CaORh (space group P4_2/mmc), in the unit cell of CaRhN by PBEsol+DMFT => electronic heat capacity coefficient γ 8.796 mJ/(mol K²)
Ag4Co (space group Ibam) by PBEsol+DMFT => electronic heat capacity coefficient γ 99.35 mJ/(mol K²)
GeMn4S8, (001)-oriented film, around 14 Å in thickness, indices relative to the ordered structure's axes, outermost S exchanged for Te by PBEsol+DMFT => electronic heat capacity coefficient γ 73.03 mJ/(mol K²)
Ge2LaMgPd2 (space group P-3m1) by PBEsol+DMFT => electronic heat capacity coefficient γ 7.314 mJ/(mol K²)
Se6Ti2W (space group P-6m2) by PBEsol+DMFT => electronic heat capacity coefficient γ 3.618 mJ/(mol K²)
Cr3Sb2V3 (space group R32), under 20 GPa by PBEsol+DMFT => electronic heat capacity coefficient γ 18.336 mJ/(mol K²)
Mn3Ni (space group I4/mmm) by PBEsol+DMFT => electronic heat capacity coefficient γ 28.340 mJ/(mol K²)
NaO2Ru (space group Pnnm) by PBEsol+DMFT => electronic heat capacity coefficient γ 10.300 mJ/(mol K²)
L10 titanium monoaluminide (TiAl), shear strain of +4.5% between the [110] and [001] directions by PBEsol+DMFT => electronic heat capacity coefficient γ 5.796 mJ/(mol K²)
PtSe6V2 (space group C2/m) by PBEsol+DMFT => electronic heat capacity coefficient γ 35.406 mJ/(mol K²)
Ga2RhSc3 (space group P4/mmm) by PBEsol+DMFT => electronic heat capacity coefficient γ 6.630 mJ/(mol K²)
AlCu2Ni (space group P4/mmm) by PBEsol+DMFT => electronic heat capacity coefficient γ 5.396 mJ/(mol K²)
Ni2Se6V (space group C2/m) by PBEsol+DMFT => electronic heat capacity coefficient γ 43.632 mJ/(mol K²)
MnNi3S4 (space group P-43m), ε_biax = -1.5% in the (110) plane by PBEsol+DMFT => electronic heat capacity coefficient γ 10.032 mJ/(mol K²)
A15 Nb3Si, ε_biax = +1% in the (001) plane by PBEsol+DMFT => electronic heat capacity coefficient γ 14.600 mJ/(mol K²); vs expt.: unstrained Nb3Si (A15, Pm-3n): Sommerfeld coefficient 24 mJ/(mol K²)
Co2Rh (space group P4/nmm) by PBEsol+DMFT => electronic heat capacity coefficient γ 40.50 mJ/(mol K²)
CuCl3 (space group C2/m), -1.2% uniaxial strain along [001] by PBEsol+DMFT => electronic heat capacity coefficient γ 13.944 mJ/(mol K²)
SnTaTi2 (space group P4/mmm) by PBEsol+DMFT => electronic heat capacity coefficient γ 6.732 mJ/(mol K²)
S3Se3Sn2V (space group R3) by PBEsol+DMFT => electronic heat capacity coefficient γ 9.414 mJ/(mol K²)
RuNi2Cu2Al5 (space group Amm2) by PBEsol+DMFT => electronic heat capacity coefficient γ 7.26 mJ/(mol K²)
Co2Ru3 (space group I4/mmm), under uniaxial strain of -1.2% in the [001] direction by PBEsol+DMFT => electronic heat capacity coefficient γ 30.500 mJ/(mol K²)
F2RuY2 (space group I4/mmm) by PBEsol+DMFT => electronic heat capacity coefficient γ 2.230 mJ/(mol K²)
Ge4La4N4Pd3Pt (space group I-42m) by PBEsol+DMFT => electronic heat capacity coefficient γ 13.22 mJ/(mol K²)
BaIrO6Rh (space group P312), under 2 GPa by PBEsol+DMFT => electronic heat capacity coefficient γ 8.505 mJ/(mol K²)
CoFeTaTi (space group F-43m) by PBEsol+DMFT => electronic heat capacity coefficient γ 25.408 mJ/(mol K²)
NiPd3Sb8 (space group R-3) by PBEsol+DMFT => electronic heat capacity coefficient γ 9.43 mJ/(mol K²)
AlNbW6 (space group P4/mmm), ε_biax = +2.4% in the (001) plane by PBEsol+DMFT => electronic heat capacity coefficient γ 15.520 mJ/(mol K²)
Co2Mo3Ru3 (space group Pmm2) by PBEsol+DMFT => electronic heat capacity coefficient γ 32.696 mJ/(mol K²)
BaO6Ru2 (space group Pbam) by PBEsol+DMFT => electronic heat capacity coefficient γ 19.404 mJ/(mol K²)
PtRu(110) slab (space group P4/nmm), 3.8 Å thick layer by PBEsol+DMFT => electronic heat capacity coefficient γ 8.732 mJ/(mol K²)
CuO6SrTe (space group P-31c) by PBEsol+DMFT => electronic heat capacity coefficient γ 13.365 mJ/(mol K²)
Ti2WMoS2Se6 (space group Pmm2), -1% biaxial strain in the (010) plane by PBEsol+DMFT => electronic heat capacity coefficient γ 14.47 mJ/(mol K²)